{"formula": "Hf2TiVO8", "sg": "Pmmn, orthorhombic", "xc": "r2SCAN", "remark": "another spin order may be lower", "total magnetic moment per formula unit [μB]": 1.00}
{"formula": "NaCaCu2P2", "sg": "P63/mmc", "xc": "r2SCAN", "total magnetic moment per formula unit [μB]": 0.00}
{"formula": "ScMnSi", "sg": "Pnma, orthorhombic", "xc": "PBEsol", "total magnetic moment per formula unit [μB]": 0.00}
{"formula": "LiAlS2", "sg": "P3m1, trigonal", "xc": "r2SCAN", "total magnetic moment per formula unit [μB]": 0.00}
{"formula": "D019 TiCo3", "xc": "LDA", "total magnetic moment per formula unit [μB]": 0.00}
{"formula": "CsSH", "sg": "I4/m", "xc": "r²SCANh", "total magnetic moment per formula unit [μB]": 0.00}
{"formula": "Ho3Mg2Si2P2", "sg": "R-3m", "xc": "r2SCAN", "remark": "4f moments left out", "total magnetic moment per formula unit [μB]": 0.00}
{"formula": "Mn5Ru", "sg": "Cmmm, orthorhombic", "xc": "PBEsol", "remark": "doubtful; other calculations of this phase find no net moment", "total magnetic moment per formula unit [μB]": 0.71}
{"formula": "quaternary Heusler MnRhCoSn", "sg": "F-43m, cubic", "xc": "PBEsol", "total magnetic moment per formula unit [μB]": 5.01}
{"formula": "Y3Mn3Zn2N2", "sg": "R-3m, rhombohedral", "xc": "PBEsol", "remark": "another spin order may be lower", "total magnetic moment per formula unit [μB]": 8.91}
{"formula": "Ca3Mn2InO8", "sg": "Pmm2, orthorhombic", "xc": "r2SCAN", "remark": "another spin order may be lower", "total magnetic moment per formula unit [μB]": 7.01}
{"formula": "NbPt6Cd", "sg": "P4/mmm", "xc": "r2SCAN", "total magnetic moment per formula unit [μB]": 0.00}
{"formula": "CdZn3Au2Ga2S8", "sg": "P1", "xc": "r2SCAN", "total magnetic moment per formula unit [μB]": 0.00}
{"formula": "Hf5Se", "sg": "C2/m, monoclinic", "xc": "r2SCAN", "total magnetic moment per formula unit [μB]": 0.00}
{"formula": "NdMo6S8", "sg": "R-3", "xc": "PBEsol", "remark": "other calculations of this phase find no net moment", "total magnetic moment per formula unit [μB]": 3.31}
{"formula": "CeB6", "sg": "Pm-3m, cubic", "xc": "LDA", "total magnetic moment per formula unit [μB]": 0.52}